DFT results

formula; space group; method; conventional cell volume (Z = 2) [Å³]
Ti2NbPd8; C2/m, no. 12; r²SCAN; 333.7